* Ge2 S3 Sb4 Te5 in No. 8, neutral tellurium vacancy (site 4 of 5), 42-atom cell: SCAN+rVV10 calculated HOMO-LUMO energy gap ΔE_HL 0.000 eV
* Li2SrSiO4 in I-42m, neutral Si vacancy, 32-atom cell: DD-RSH-CAM calculated HOMO-LUMO energy gap ΔE_HL 5.246 eV, total spin moment per cell 4 μ_B, maximum local spin moment 0.779 μ_B
* Al2 Ga3 In1 N6 in No. 5, substitutional silicon on the nitrogen site (site 1 of 3), 1 in 18: HSE06 calculated HOMO-LUMO energy gap ΔE_HL 1.062 eV, total spin moment per cell 1 μ_B, maximum local spin moment 0.218 μ_B
* Ge19 Ru12 Si1 Y8 in No. 5: r2SCAN calculated HOMO-LUMO energy gap ΔE_HL 0.000 eV
* Al2 As2 Ga1 Sb1 in No. 1, substitutional germanium on the gallium site (next to 3 As and 1 Sb), 1 in 4: SCAN+rVV10 calculated HOMO-LUMO energy gap ΔE_HL 0.000 eV